Simulation summary

LaTi6O12 (Cm) was studied in HSE06, where its calculated Eg equals 1.15 eV.
Within r2SCAN, Cs2AgF4 (Cmce) is found to have a closest Ag–F contact distance of 2.10 Å and a closest Cs–F contact distance of 2.98 Å.
Within r²SCAN+SOC, Tl2Sr2US6 (C2/m) is found to have a VB spin splitting of 0.00 meV, a valence-band spin-splitting constant of 0.00 eV Å, a conduction-band spin splitting of 0.00 meV and a spin-splitting coefficient α for conduction electrons of 0.00 eV Å.
Within r2SCAN, La2CuSnS5 (Cmc21) is found to have a formation energy of -1.55 eV/atom.